Computed values

VMnSb (No. 216) by r²SCAN => V 3d partial density of states at the Fermi level per eV per V atom 0.63, Mn 3d partial density of states at the Fermi level per eV per Mn atom 0.39, Sb 5s partial density of states at the Fermi level per eV per Sb atom 0.007, Sb 5p partial density of states at the Fermi level per eV per Sb atom 0.12
Ni2PdGa (No. 123) by r²SCAN => Ni 3d partial density of states at the Fermi level per eV per Ni atom 0.75, Pd 4d partial density of states at the Fermi level per eV per Pd atom 0.24, Ga 4s partial density of states at the Fermi level per eV per Ga atom 0.14, Ga 4p partial density of states at the Fermi level per eV per Ga atom 0.15
GdY2Pd3In3 (Amm2) by r²SCAN => Gd 5d partial density of states at the Fermi level per eV per Gd atom 0.81, Gd 4f partial density of states at the Fermi level per eV per Gd atom 0.060, Y 4d partial density of states at the Fermi level per eV per Y atom 0.95, Pd 4d partial density of states at the Fermi level per eV per Pd atom 0.17, In 5s partial density of states at the Fermi level per eV per In atom 0.029, In 5p partial density of states at the Fermi level per eV per In atom 0.69
PuSbOSe2 (No. 129) by r2SCAN+rVV10 => Pu 6d partial density of states at the Fermi level per eV per Pu atom 0.054, Pu 5f partial density of states at the Fermi level per eV per Pu atom 1.86, Sb 5s partial density of states at the Fermi level per eV per Sb atom 0.016, Sb 5p partial density of states at the Fermi level per eV per Sb atom 0.64, O 2p partial density of states at the Fermi level per eV per O atom 0.068, Se 4p partial density of states at the Fermi level per eV per Se atom 0.10
BaIn6Sn2 (No. 123) by r²SCAN => Ba 5d partial density of states at the Fermi level per eV per Ba atom 0.46, In 5s partial density of states at the Fermi level per eV per In atom 0.15, In 5p partial density of states at the Fermi level per eV per In atom 0.28, Sn 5s partial density of states at the Fermi level per eV per Sn atom 0.062, Sn 5p partial density of states at the Fermi level per eV per Sn atom 0.40
AgSn (No. 194) by r²SCAN => Ag 4d partial density of states at the Fermi level per eV per Ag atom 0.060, Sn 5s partial density of states at the Fermi level per eV per Sn atom 0.080, Sn 5p partial density of states at the Fermi level per eV per Sn atom 0.50
Nb3WMn4 (No. 47) by r²SCAN => Nb 4d partial density of states at the Fermi level per eV per Nb atom 0.27, W 5d partial density of states at the Fermi level per eV per W atom 0.42, Mn 3d partial density of states at the Fermi level per eV per Mn atom 0.37
Zr2CuIn3 (No. 8) by r²SCAN => Zr 4d partial density of states at the Fermi level per eV per Zr atom 0.58, Cu 3d partial density of states at the Fermi level per eV per Cu atom 0.067, In 5s partial density of states at the Fermi level per eV per In atom 0.011, In 5p partial density of states at the Fermi level per eV per In atom 0.086
La3Pd7Ge2 (I4/mmm) by r²SCAN => La 5d partial density of states at the Fermi level per eV per La atom 0.64, La 4f partial density of states at the Fermi level per eV per La atom 0.066, Pd 4d partial density of states at the Fermi level per eV per Pd atom 0.23, Ge 4s partial density of states at the Fermi level per eV per Ge atom 0.029, Ge 4p partial density of states at the Fermi level per eV per Ge atom 0.64
CoCrN2 (No. 160) by r²SCAN => Co 3d partial density of states at the Fermi level per eV per Co atom 0.67, Cr 3d partial density of states at the Fermi level per eV per Cr atom 0.50, N 2p partial density of states at the Fermi level per eV per N atom 0.23
SrAuGa2Sn (No. 44) by r²SCAN => Sr 4d partial density of states at the Fermi level per eV per Sr atom 0.23, Au 5d partial density of states at the Fermi level per eV per Au atom 0.078, Ga 4s partial density of states at the Fermi level per eV per Ga atom 0.065, Ga 4p partial density of states at the Fermi level per eV per Ga atom 0.30, Sn 5s partial density of states at the Fermi level per eV per Sn atom 0.052, Sn 5p partial density of states at the Fermi level per eV per Sn atom 0.27
La4GaTe2Se (No. 10) by r2SCAN+rVV10 => Se 4p partial density of states at the Fermi level per eV per Se atom 0.040
Sc6MoAs2 (No. 189) by r²SCAN => Sc 3d partial density of states at the Fermi level per eV per Sc atom 0.59, Mo 4d partial density of states at the Fermi level per eV per Mo atom 0.084, As 4s partial density of states at the Fermi level per eV per As atom 0.007, As 4p partial density of states at the Fermi level per eV per As atom 0.065
Sc3Ag4 (I4/mmm) by r²SCAN => Sc 3d partial density of states at the Fermi level per eV per Sc atom 0.62, Ag 4d partial density of states at the Fermi level per eV per Ag atom 0.024
YZnAl2 (No. 63) by r²SCAN => Y 4d partial density of states at the Fermi level per eV per Y atom 1.14, Zn 3d partial density of states at the Fermi level per eV per Zn atom 0.025, Al 3p partial density of states at the Fermi level per eV per Al atom 0.39
hcp Ru (P63/mmc) by r²SCAN => Ru 4d partial density of states at the Fermi level per eV per Ru atom 0.72
CaPtIn6 (No. 123) by r²SCAN => Ca 3d partial density of states at the Fermi level per eV per Ca atom 0.22, Pt 5d partial density of states at the Fermi level per eV per Pt atom 0.14, In 5s partial density of states at the Fermi level per eV per In atom 0.050, In 5p partial density of states at the Fermi level per eV per In atom 0.28
Sc6Ga5Al (No. 71) by r²SCAN => Sc 3d partial density of states at the Fermi level per eV per Sc atom 0.57, Ga 4s partial density of states at the Fermi level per eV per Ga atom 0.036, Ga 4p partial density of states at the Fermi level per eV per Ga atom 0.12, Al 3p partial density of states at the Fermi level per eV per Al atom 0.12
CuPd2Te4 (No. 12) by r²SCAN => Cu 3d partial density of states at the Fermi level per eV per Cu atom 0.17, Pd 4d partial density of states at the Fermi level per eV per Pd atom 0.43, Te 5s partial density of states at the Fermi level per eV per Te atom 0.036, Te 5p partial density of states at the Fermi level per eV per Te atom 0.64
Sr3Mg2In4 (No. 12) by r²SCAN => Sr 4d partial density of states at the Fermi level per eV per Sr atom 0.47, In 5s partial density of states at the Fermi level per eV per In atom 0.020, In 5p partial density of states at the Fermi level per eV per In atom 0.59
Sr3Pt2Ge2 (Immm) by r²SCAN => Sr 4d partial density of states at the Fermi level per eV per Sr atom 0.59, Pt 5d partial density of states at the Fermi level per eV per Pt atom 0.23, Ge 4s partial density of states at the Fermi level per eV per Ge atom 0.026, Ge 4p partial density of states at the Fermi level per eV per Ge atom 0.77
La2PtAuGe4 (No. 38) by r²SCAN => La 5d partial density of states at the Fermi level per eV per La atom 0.42, La 4f partial density of states at the Fermi level per eV per La atom 0.10, Pt 5d partial density of states at the Fermi level per eV per Pt atom 0.22, Au 5d partial density of states at the Fermi level per eV per Au atom 0.10, Ge 4s partial density of states at the Fermi level per eV per Ge atom 0.049, Ge 4p partial density of states at the Fermi level per eV per Ge atom 0.26
Ba3Fe2TcO9 (No. 164) by r2SCAN+U => Ba 5d partial density of states at the Fermi level per eV per Ba atom 0.057, Fe 3d partial density of states at the Fermi level per eV per Fe atom 0.091, Tc 4d partial density of states at the Fermi level per eV per Tc atom 2.08, O 2p partial density of states at the Fermi level per eV per O atom 0.20
TlSnAsTe3 (No. 11) by r2SCAN+rVV10 => Te 5s partial density of states at the Fermi level per eV per Te atom 0.004, Te 5p partial density of states at the Fermi level per eV per Te atom 0.14